formula & symmetry & method & result \\
\hline
NbPd$_{6}$Au$_{2}$ intermetallic & Immm & PBEsol & unit cell volume 274.8 Å³; number of formula units Z 2 \\
strontium niobium oxide Sr$_{2}$Nb$_{2}$O$_{5}$ & P2$_{1}$ & r²SCAN & volume of the unit cell (Z = 2) 276.8 Å³ \\
TiNb & Fd-3m & r²SCAN & unit cell volume 280.8 Å³; number of formula units Z 8 \\
Cr$_{2}$Ni$_{6}$Ir intermetallic & Fmmm & r²SCAN & cell volume 411.1 Å³; number of formula units Z 4; volume per atom 11.42 Å³ \\